DFT results

Crystal	Space group	Functional	Result
TiCo8	I4/mmm	DFT (PBEsol)	unit cell volume (Z = 2) 194.2 Å³; volume per atom 10.79 Å³
Th6Mn23-type Fe₂₃Lu₆	-	r2SCAN meta-GGA	unit cell volume (Z = 4) 1699 Å³